DFT results

[r2SCAN meta-GGA] MoRhSi (No. 62): E above hull = 43 meV atom⁻¹, crystal binding energy relative to isolated atoms = 5.83 eV atom⁻¹, density of states at the Fermi level = 0.25 per eV per atom, unrenormalised electronic heat capacity coefficient = 1.77 mJ/(mol K²), crystal density = 9.01 g/cm3
[r2SCAN meta-GGA] SrMgGe2O6 (No. 15): vibrational contribution to the entropy at 50 K = 10 J/(mol K), vibrational contribution to the entropy at 100 K = 43 J/(mol K), vibrational contribution to the entropy at 200 K = 120 J/(mol K), vibrational contribution to the entropy at 298 K = 186 J/(mol K), vibrational contribution to the entropy at 600 K = 333 J/(mol K), vibrational contribution to the entropy at 1000 K = 453 J/(mol K)
[r²SCAN+rVV10] PtO2(O2) (No. 12): Cv (T = 50 K) = 32.0 J/(mol K), Cv (T = 100 K) = 53.0 J/(mol K), Cv (T = 200 K) = 77.0 J/(mol K), Cv (T = 298 K) = 93.0 J/(mol K), Cv (T = 600 K) = 112.0 J/(mol K), Cv (T = 1000 K) = 119.0 J/(mol K)
[r2SCAN meta-GGA] NaCrSeS (R3m): Cv (T = 50 K) = 19.2 J/(mol K), Cv (T = 100 K) = 54.8 J/(mol K), Cv (T = 200 K) = 84.0 J/(mol K), Cv (T = 298 K) = 92.0 J/(mol K), Cv (T = 600 K) = 97.6 J/(mol K), Cv (T = 1000 K) = 99.2 J/(mol K)
[r2SCAN meta-GGA] NaLi4Ag3F12 (No. 204): E above hull = 11 meV atom⁻¹, crystal binding energy relative to isolated atoms = 3.55 eV atom⁻¹, density of states at the Fermi level = 0.76 per eV per atom, unrenormalised electronic heat capacity coefficient = 36.0 mJ/(mol K²), crystal density = 4.63 g/cm3
[r2SCAN meta-GGA] LaRhAu (Pmma): E above hull = 87 meV atom⁻¹, crystal binding energy relative to isolated atoms = 4.99 eV atom⁻¹, density of states at the Fermi level = 0.58 per eV per atom, unrenormalised electronic heat capacity coefficient = 4.14 mJ/(mol K²), crystal density = 10.31 g/cm3, E_form (SOC) = -0.726 eV atom⁻¹
[r²SCAN+rVV10] Rb3Np2ZrS6 (No. 12): E above hull = 31 meV atom⁻¹, crystal binding energy relative to isolated atoms = 4.91 eV atom⁻¹, density of states at the Fermi level = 0.30 per eV per atom, unrenormalised electronic heat capacity coefficient = 8.6 mJ/(mol K²), crystal density = 5.23 g/cm3, E_form (SOC) = -1.812 eV atom⁻¹
[DFT (PBEsol)] Sc3CSn (No. 221): coefficient of linear expansion at 300 K averaged over the three principal axes = 8.183 ×10⁻⁶ K⁻¹, macroscopic Grüneisen parameter at 300 K = 1.335, heat capacity at constant pressure (300 K) = 110.25 J/(mol K), S at 298.15 K = 128.50 J/(mol K)
[r2SCAN meta-GGA] YCu2Al (No. 225): E above hull = 53 meV atom⁻¹, crystal binding energy relative to isolated atoms = 4.23 eV atom⁻¹, density of states at the Fermi level = 0.34 per eV per atom, unrenormalised electronic heat capacity coefficient = 3.24 mJ/(mol K²), crystal density = 6.09 g/cm3
[r2SCAN meta-GGA] La12Fe6Sn (No. 204): E above hull = 153 meV atom⁻¹, crystal binding energy relative to isolated atoms = 4.09 eV atom⁻¹, density of states at the Fermi level = 0.95 per eV per atom, unrenormalised electronic heat capacity coefficient = 42.4 mJ/(mol K²), crystal density = 6.41 g/cm3, E_form (SOC) = 0.034 eV atom⁻¹
[PBEsol+DMFT] Zr3Ti3CoSeS (P-6): linear specific heat coefficient γ = 16.254 mJ/(mol K²)
[PBEsol+DMFT] Ta2RuAl3 (No. 194): linear specific heat coefficient γ = 10.932 mJ/(mol K²)